DFT results

- ordered Ga₀.₅Al₁.₅PBi (R3m), under biaxial strain of +0.75% in the (0001) plane: r2SCAN meta-GGA lowest ω_opt(Γ) (< 0 if imaginary) 31.67 cm^-1